First-principles data

Q: What does r²SCAN give for CeRhCu (Pnma) (remark: the magnetic order is undecided)?
A: The net magnetic moment is 0.35 μB/formula unit.